Calculated properties

## CuC [R-3m]
r²SCAN+rVV10 results
total spin moment: 0.00 μB/formula unit

## CoWO3(CO3) [P21/c]
r²SCAN+U results
total spin moment: 0.00 μB/formula unit

## Al2Cu2Si5Se8S2 [C2]
r²SCAN+rVV10 results
total spin moment: 0.00 μB/formula unit

## radium barium hafnium oxide (RaBaHf2O6) [P6_3/mmc]
DFT (r2SCAN) results
total spin moment: 0.00 μB/formula unit

## tungsten beryllium boride (WBeB) [P4/nmm]
DFT (PBE) results
total spin moment: 0.00 μB/formula unit

## OsBaSbO6 [P312]
MS-B86bl results
remark: another spin order may be lower
total spin moment: 2.99 μB/formula unit

## chromium manganese aluminum carbide (CrMnAlC) [P-3m1]
DFT (r2SCAN) results
total spin moment: 2.61 μB/formula unit

## barium gold arsenide (BaAuAs) [P6_3/mmc]
r²SCAN+rVV10 results
total spin moment: 0.00 μB/formula unit